First-principles data

When Al replacing Zr (AlZr) in Ba4Zr3O10 (space group I4/mmm) (4e Wyckoff site, (x, y, z) = (0, 0, 0.14)) is calculated with HSE06 (remark: further charges may be stable), the E(0/1-) - E_VBM is 0.82 eV and the E_CBM - E(0/1-) is 3.86 eV.
We ran HSE06 on N replacing Se (NSe) in SrCuScSe2S (space group Cmcm) (remark: further charges may be stable) and found that its E(0/1-) - E_VBM is 0.09 eV and its E_CBM - E(0/1-) is 1.53 eV.
We ran HSE06 on the H interstitial (H(i)) in BaZn3Sn4O12 (space group Im-3) and found that its E(1+/0) - E_VBM is 2.95 eV and its E_CBM - E(1+/0) is 0.00 eV.
When the Li interstitial (Li(i)) in ZnInGaO4 (space group R3m) is calculated with DD-RSH-CAM, the E(1+/0) - E_VBM is 4.44 eV and the E_CBM - E(1+/0) is 0.03 eV.
We ran HSE06 on Fe replacing Au (FeAu) in Au2O3 (space group Fdd2) and found that its E(1+/0) - E_VBM is 0.32 eV and its E_CBM - E(1+/0) is 2.19 eV.
When a vacancy on the Al sublattice (VAl) in GaAl2P3 (space group Cc) (site 4a: 0.5 0.08 0.5) is calculated with HSE06, the E(1-/2-) - E_VBM is 1.30 eV, the E_CBM - E(1-/2-) is 0.99 eV, the E(2-/3-) - E_VBM is 1.61 eV and the E_CBM - E(2-/3-) is 0.68 eV.
When Ce on In's site in InAsSe3 (space group Cmc21) is calculated with r2SCAN+rVV10 with HSE06 band edges (remark: further charges may be stable), the E(1+/0) - E_VBM is 0.41 eV and the E_CBM - E(1+/0) is 0.81 eV.
When Ho vacancy in HoAl3(BO3)4 (space group R32) is calculated with r2SCAN with HSE06 band edges (remark: 4f levels left out), the E(2-/3-) - E_VBM is 2.78 eV and the E_CBM - E(2-/3-) is 4.74 eV.
When F replacing O (FO) in rock-salt SrO is calculated with HSE06 (remark: further charges may be stable), the E(1+/0) - E_VBM is 4.77 eV and the E_CBM - E(1+/0) is 0.02 eV.
We ran HSE06 on the Sb-P pair (SbSi–PSi) in zinc-blende SiGe (space group F-43m) (ordered arrangement of the alloy atoms) and found that its E(2+/1+) - E_VBM is 0.95 eV and its E_CBM - E(2+/1+) is 0.15 eV.
When Co replacing Ta (CoTa) in gamma-TaON (Wyckoff site 4i, x = 0.19, y = 0, z = 0.8) is calculated with r2SCAN with HSE06 band edges, the E(2+/1+) - E_VBM is 0.20 eV, the E_CBM - E(2+/1+) is 3.17 eV, the E(1+/0) - E_VBM is 0.75 eV, the E_CBM - E(1+/0) is 2.62 eV, the E(0/1-) - E_VBM is 1.13 eV and the E_CBM - E(0/1-) is 2.25 eV.
When interstitial O in Li8Ta2O9 (space group P-1) is calculated with r2SCAN with HSE06 band edges, the E(2+/1+) - E_VBM is 0.75 eV, the E_CBM - E(2+/1+) is 4.82 eV, the E(1+/0) - E_VBM is 1.45 eV, the E_CBM - E(1+/0) is 4.12 eV, the E(0/1-) - E_VBM is 1.57 eV and the E_CBM - E(0/1-) is 3.99 eV.
When O vacancy in ZnAl10O16 (space group R3m) (site 9b at 0.19 0.81 0.02) is calculated with HSE06 (remark: further charges may be stable), the E(2+/1+) - E_VBM is 3.05 eV, the E_CBM - E(2+/1+) is 3.36 eV, the E(1+/0) - E_VBM is 3.36 eV and the E_CBM - E(1+/0) is 3.05 eV.
When Fe on Ge's site in BaGeSiS4 (space group P21/m) is calculated with r2SCAN+rVV10 with HSE06 band edges, the E(1+/0) - E_VBM is 0.94 eV, the E_CBM - E(1+/0) is 2.46 eV, the E(0/1-) - E_VBM is 2.66 eV and the E_CBM - E(0/1-) is 0.74 eV.
We ran r2SCAN with HSE06 band edges on a Hg-on-In antisite defect (HgIn) in Cu2HgIn2S5 (space group Cm) (site 2a: 0.79 0 0.81) and found that its E(0/1-) - E_VBM is 0.03 eV and its E_CBM - E(0/1-) is 0.72 eV.
We ran HSE06 on the Zn-Mg pair (ZnIn–MgIn) in c-In2O3 (remark: the host may rearrange around Mg_In–Zn_In(+1)) and found that its E(1+/0) - E_VBM is 0.60 eV and its E_CBM - E(1+/0) is 2.01 eV.
We ran DD-RSH-CAM on the H interstitial (H(i)) in monoclinic Sr2SiO4 and found that its E(1+/1-) - E_VBM is 5.74 eV and its E_CBM - E(1+/1-) is 2.55 eV.
We ran r2SCAN on the N-N pair (NO–NO) in alpha-quartz SiO2 (space group P3_221) and found that its E(1-/2-) - E_VBM is 4.12 eV.
We ran r2SCAN on a vacancy on the O sublattice (VO) in monoclinic HfO2 and found that its E(2+/1+) - E_VBM is 2.85 eV, its E(1+/0) - E_VBM is 3.30 eV, its E(0/1-) - E_VBM is 4.47 eV and its E(1-/2-) - E_VBM is 4.76 eV.
We ran r2SCAN with HSE06 band edges on a vacancy on the O sublattice (VO) in CaMgP2O7 (space group P-1) (Wyckoff site 2i, x = 0.37, y = 0.1, z = 0.66) (remark: further charges may be stable) and found that its E(2+/0) - E_VBM is 2.78 eV and its E_CBM - E(2+/0) is 4.43 eV.
When La on Sr's site in Sr2MgAs2 (space group Cmc21) (site 4a at 0 0.04 0) is calculated with HSE06 (remark: further charges may be stable), the E(1+/0) - E_VBM is 1.82 eV and the E_CBM - E(1+/0) is 0.03 eV.
We ran r2SCAN with HSE06 band edges on Li replacing Be (LiBe) in Be5Te3Se2 (space group I-4m2) (site 2a: 0 0 0) and found that its E(0/1-) - E_VBM is 0.11 eV and its E_CBM - E(0/1-) is 2.55 eV.
We ran DD-RSH-CAM on the H interstitial (H(i)) in Mg3ZnTe4 (space group P-43m) and found that its E(1+/1-) - E_VBM is 1.71 eV and its E_CBM - E(1+/1-) is 1.76 eV.
When interstitial W (W(i)) in Ba2WO3F4 (space group Cc) is calculated with HSE06 (remark: further charges may be stable), the E(6+/5+) - E_VBM is 1.59 eV, the E_CBM - E(6+/5+) is 3.70 eV, the E(5+/4+) - E_VBM is 2.84 eV, the E_CBM - E(5+/4+) is 2.46 eV, the E(4+/3+) - E_VBM is 3.20 eV and the E_CBM - E(4+/3+) is 2.09 eV.